First-principles data

Q: What does HSE give for SrGeTeO₆ (P312, no. 149)?
A: The calculated minimum vertical gap between the valence and conduction bands is 5.32 eV.

Task: estimate the HSE result for Rb₂PbUSe₄ (P2/m, no. 10).
Answer: calculated minimum vertical gap between the valence and conduction bands 2.18 eV

Q: What does HSE give for ZnGeSe₂ (P3m1, no. 156)?
A: The calculated minimum vertical gap between the valence and conduction bands is 1.87 eV and the bandgap calculated with spin–orbit coupling (SOC) is 1.58 eV.

Q: What does HSE give for Cu₂HgGeTe₂Se₂ (C2, no. 5)?
A: The calculated minimum vertical gap between the valence and conduction bands is 0.43 eV, the bandgap calculated with spin–orbit coupling (SOC) is 0.31 eV and the calculated minimum direct band gap with spin-orbit coupling is 0.31 eV.

Task: estimate the r²SCAN result for Sr6Ta2O11 (P1).
Answer: calculated minimum vertical gap between the valence and conduction bands 4.33 eV and bandgap calculated with spin–orbit coupling (SOC) 4.28 eV

Task: estimate the HSE result for Zr2WN4 (P63/m).
Answer: calculated minimum vertical gap between the valence and conduction bands 0.53 eV and mass per unit volume 8.31 g/cc

Task: estimate the r²SCANh result for CsVO₃ (Pbcm, no. 57).
Answer: calculated minimum vertical gap between the valence and conduction bands 4.47 eV

Task: estimate the HSE result for Li₃BiO₄ (Pnma, no. 62).
Answer: calculated minimum vertical gap between the valence and conduction bands 2.95 eV

Task: estimate the r²SCAN result for K₂Pd(SO₄)₂ (P1̄, no. 2).
Answer: calculated minimum vertical gap between the valence and conduction bands 2.10 eV

Q: What does HSE give for Rb₃Mn₂H₉ (R3̄c, no. 167)?
A: The calculated minimum vertical gap between the valence and conduction bands is 2.53 eV.

Task: estimate the HSE result for TlGdSeS (R3m, no. 160).
Answer: calculated minimum vertical gap between the valence and conduction bands 2.03 eV and bandgap calculated with spin–orbit coupling (SOC) 1.95 eV

Task: estimate the GW (G₀W₀@r²SCAN) result for cubic Sr₂MgWO₆.
Answer: calculated minimum vertical gap between the valence and conduction bands 4.99 eV, Z_VBM 0.76, Z_CBM 0.81, bandgap calculated with spin–orbit coupling (SOC) 4.88 eV and calculated minimum direct band gap with spin-orbit coupling 4.90 eV
Experiment gives Sr2MgWO6 (I4/m) an optical gap of 3.6 eV (onset of absorption, approximate). Experiment gives Sr2MgWO6 (phase not stated) an optical gap of 3.6 eV (absorption onset, approximate).